r2SCAN+D4 predicts that Bi2IBr (C2/m) has a volume of the conventional unit cell of 608.3 Å³ and a number of atoms in the cell of 16.

DFT (r2SCAN) predicts that Ge<sub>32</sub>PoSe<sub>31</sub> (No. 221) has a conventional cell volume of 1435 Å³, a number of atoms in the cell of 64 and a volume per atom of 22.42 Å³.

PET-MAD-S 1.6+D3(BJ) (machine-learned potential) gives InS (No. 187) a conventional cell volume of 209.8 Å³, a number of atoms in the cell of 8 and a volume per atom of 26.22 Å³.

DFT (LDA) gives TaRuCoCu (No. 216) a cell volume V (Z = 4) of 204.7 Å³.

DFT (r2SCAN) gives Ti<sub>5</sub>NbC<sub>2</sub>N<sub>4</sub> (No. 38) a volume of the unit cell (Z = 2) of 259.3 Å³ and a volume per atom of 10.80 Å³.

DFT-PBEsol gives Ti4WC5 (R-3m) a cell volume (hexagonal axes, 30 atoms) of 298.5 Å³.

DFT (r2SCAN) predicts that TiNi<sub>3</sub>Cu (No. 164) has a conventional cell volume (Z = 8) of 455.6 Å³.

PET-OMAD-S (machine-learned potential) gives wurtzite-derived Mg<sub>2</sub>PN<sub>3</sub> a volume of the unit cell of 260.2 Å³, a number of formula units Z of 4 and a volume per atom of 10.84 Å³.

SevenNet-l3i5 (machine-learned potential) predicts that PbGe9 (Imm2) has a unit cell volume (20 atoms) of 509.0 Å³.

PET-OMat-S (machine-learned potential) gives RuCoSi<sub>4</sub> (No. 123) a cell volume of 84.43 Å³, a number of atoms in the cell of 6 and a volume per atom of 14.07 Å³.

DFT-PBEsol predicts that CaMg<sub>7</sub>B<sub>2</sub> (No. 156) has a volume of the conventional unit cell (10 atoms) of 194.6 Å³.

WC predicts that In<sub>4</sub>O<sub>3</sub> (No. 139) has a cell volume V (Z = 2) of 231.0 Å³.